[SevenNet-0 (machine-learned potential)] Tl2VCS (P-6m2): volume of the conventional unit cell = 100.3 Å³, number of atoms in the cell = 5
[PBEsol] Ca4TeSe3 (#221): unit cell volume = 215.5 Å³, number of formula units Z = 1
[PBE] gamma-TeO2 (P212121): cell volume V = 201.8 Å³, number of formula units Z = 4
[LDA] CAl4Br6O (R3m): cell volume V (hexagonal axes, 36 atoms) = 964.3 Å³
[PBEsol] Ti4TaV3Mn2 (#38): volume of the conventional unit cell (Z = 2) = 282.0 Å³
[r²SCAN0] Rb2Si4O9 (#2): volume of the unit cell = 513.9 Å³, number of formula units Z = 2
[r²SCAN+rVV10] NaAg2Br2Cl (Cmc21): volume of the conventional unit cell = 708.5 Å³, number of formula units Z = 4
[r²SCAN+D3(BJ)-ATM] Hf2Cu3Ga (#166): volume of the conventional unit cell (hexagonal axes) = 269.7 Å³, number of atoms in the cell = 18
[r2SCAN] Na3MnH6 (R-3): volume of the unit cell (hexagonal axes, 30 atoms) = 318.6 Å³
[r²SCAN+U+rVV10] Na2Cr3Cl8 (C2/m): cell volume (26 atoms) = 608.4 Å³
[LDA] HfCuGaAl (#47): unit cell volume (4 atoms) = 60.09 Å³
[r2SCAN] FeN (#139): volume of the unit cell = 35.72 Å³, number of formula units Z = 2
[PET-OMat-S (machine-learned potential)] Al3P2As (#156): unit cell volume = 130.4 Å³, number of formula units Z = 1
[PET-MAD-S 1.6 (machine-learned potential)] PbCdSn2Te2Se2 (Pmmm): unit cell volume = 235.4 Å³, number of atoms in the cell = 8
[PBE] Mg6S3Te2Se (P31m): conventional cell volume = 325.8 Å³, number of formula units Z = 1
[PBEsol] AgHgPS4 (#82): volume of the unit cell = 329.4 Å³, number of atoms in the cell = 14, volume per atom = 23.53 Å³
[PBEsol] A15 Ta3Sb: unit cell volume (Z = 2) = 143.9 Å³, volume per atom = 17.99 Å³
[HSEsol] Tl2Hg4AlBr3Cl6 (#1): unit-cell volume = 510.7 Å³, number of formula units Z = 1, volume per atom = 31.92 Å³
[r2SCAN] La5Ni2Bi (I4/mcm): cell volume = 928.0 Å³, number of formula units Z = 4
[PBEsol] Al2AsSb (#156): conventional cell volume = 104.1 Å³, number of formula units Z = 1
[r²SCAN+rVV10] BaSrPtGa (#160): unit cell volume (hexagonal axes, Z = 3) = 426.7 Å³, volume per atom = 35.56 Å³
[PBEsol] HfW2O6 (#5): unit cell volume (Z = 2) = 247.4 Å³
[PBEsol+D3(BJ)] BaMgO2 (P4/nmm): volume of the conventional unit cell = 117.4 Å³, number of formula units Z = 2, volume per atom = 14.68 Å³
[PET-OMAD-S (machine-learned potential)] zinc-blende GaP (#216): unit-cell volume = 160.8 Å³, number of formula units Z = 4, volume per atom = 20.10 Å³
[PBE] Ru2GeSi (P21): volume of the conventional unit cell (8 atoms) = 111.7 Å³
[r2SCAN] V4Rh4Ga2BiSb (I-4): cell volume = 417.5 Å³, number of atoms in the cell = 24
[MACE-MPA-0 (machine-learned potential)] ordered Ge1.5Si1.5N4 (#6): cell volume = 162.3 Å³, number of atoms in the cell = 14, volume per atom = 11.59 Å³
[r²SCAN+rVV10] YCuZn2Te4 (#160): cell volume (hexagonal axes, Z = 3) = 670.1 Å³
[r2SCAN] CaGeSeO6 (#149): unit cell volume = 104.4 Å³, number of atoms in the cell = 9, volume per atom = 11.60 Å³
[r²SCAN+rVV10] rock-salt CsBr (Fm-3m): conventional cell volume (8 atoms) = 376.8 Å³
[r2SCAN] La2AuP2O (#12): unit-cell volume = 508.4 Å³, number of formula units Z = 4
[rev-vdW-DF2] Mo3TaSe4Te4 (#6): unit-cell volume = 280.9 Å³, number of formula units Z = 1